Calculated properties

formula  space group  functional  unit cell volume [Å³]  number of atoms in the cell
TlAuHfTe3  P21/m  DFT-r2SCAN  361.4  12